DFT results

| crystal | symmetry | method | volume of the conventional unit cell (Z = 2) [Å³] | volume per atom [Å³] |
|---|---|---|---|---|
| Y3Sc2S7 | Cm, monoclinic | r2SCAN meta-GGA | 510.7 | 21.28 |